Task: estimate the MS0 result for As5 P1 Ta6 (P-62m, hexagonal).
Answer: unit-cell volume 201.0 Å³, number of formula units Z 1 and volume per atom 16.75 Å³